r2SCAN meta-GGA predicts that Hf4Ru3Rh (I4/mmm) has a real part of the dielectric constant at a wavelength of 633 nm of 3.2 and an imaginary relative permittivity (2nk) at 633 nm of 18.
r2SCAN meta-GGA gives tetragonal Ta2Nb2Mn (I4/mmm) a ratio of absorption cross-section to particle volume for a small sphere suspended in water at wavelengths of 400 to 700 nm of 11 μm²/μm³ and a ratio of absorption cross-section to particle volume for a small sphere suspended in water at wavelengths of 700 to 1350 nm of 4.1 μm²/μm³.
r2SCAN+rVV10 gives LuNbO4(110) (C2/c) on an AgCd2GaS4(100) (Pmn21) substrate a work of interfacial separation of 0.882 J m⁻², a minimum distance across the interface d_min of 2.28 Å and an interfacial dipole shift of -1.74 eV.
r2SCAN meta-GGA gives Ni3InTe2 (I4/mmm) a total spin magnetic moment with spin-orbit coupling of 1.01 μB per formula unit.
r2SCAN+rVV10 gives tetragonal BeGeSb2 (I-42d) a 11 component of the elastic stiffness tensor in Voigt notation of 101 GPa, a 12 component of the elastic stiffness tensor in Voigt notation of 41.0 GPa, a 13 component of the elastic stiffness tensor in Voigt notation of 38.6 GPa, a 33 component of the elastic stiffness tensor in Voigt notation of 102 GPa, a 44 component of the elastic stiffness tensor in Voigt notation of 50.5 GPa and a 66 component of the elastic stiffness tensor in Voigt notation of 52.2 GPa.
HSE06 hybrid DFT gives tetragonal Y2VAsO8 (I-4m2) a formation energy from the elements of -2.9 eV atom⁻¹.
r2SCAN+U predicts that monoclinic Sc4Np4O11 (Pm) has a magnetic moment of 0.0 μB/atom.
r2SCAN meta-GGA predicts that LaPtInGa2 (P4/nmm) has a DOS at E_F with SOC of 0.38 per eV per atom.
r2SCAN meta-GGA predicts that O3-type NaCrS2 (R-3m) (300 K) has a phonon thermal conductivity in the a direction inside one 100 nm grain of 9.8 W/(m K), a phonon thermal conductivity in the b direction inside one 100 nm grain of 9.8 W/(m K) and an intragrain lattice thermal conductivity along c for a grain size of 100 nm of 2.8 W/(m K).
r2SCAN meta-GGA gives monoclinic FrLiPbO3 (P21/m) an avg. Bader charge (Fr) of 0.86 e, an avg. Bader charge (Li) of 0.88 e, an avg. Bader charge (Pb) of 2.00 e and an avg. Bader charge (O) of -1.25 e.
r2SCAN meta-GGA predicts that orthorhombic NbVP (Pnma) has a 44 component of the elastic stiffness tensor in Voigt notation of 153 GPa, a 55 component of the elastic stiffness tensor in Voigt notation of 109 GPa and a 66 component of the elastic stiffness tensor in Voigt notation of 149 GPa.
r2SCAN meta-GGA gives the (1 1 0) facet of tetragonal Ga2SbP (I-42d) (Ga termination above SbP) an out-of-plane displacement of outer gallium atoms (positive away from the slab centre) of -0.53 Å.
HSE06+SOC predicts that positive charge carriers (holes) in hexagonal AcBr3 (P63/m) has a (S²σ/τ)_max at T = 300 K of 10 ×10¹⁰ W/(m K² s), a (S²σ/τ)_max at T = 600 K of 20 ×10¹⁰ W/(m K² s) and a (S²σ/τ)_max at T = 900 K of 25 ×10¹⁰ W/(m K² s).
r2SCAN meta-GGA predicts that hexagonal SrPd3Zn2 (P6/mmm) has a bare Drude plasma energy of 5.27 eV, a lowest bare plasma energy over all polarisations of 3.62 eV, a lowest volume plasmon energy E_p of 8.10 eV, a plasmonic figure of merit −ε′/ε″ at 633 nm of 0.27, a total solar absorptance of an opaque surface of 37 % and a daylight transmittance of a 10 nm film of 25 %.
r2SCAN meta-GGA gives tetragonal Sc5Ru4Pt (P4/mmm) an ε″ (interband, 3 eV) of 13 and an ε″ (interband, 5 eV) of 12.
HSEsol, of the electrons alone, at long wavelengths gives orthorhombic Ca2SiSe4 (Pnma) an optical birefringence of 0.089 and an index of refraction of 2.154.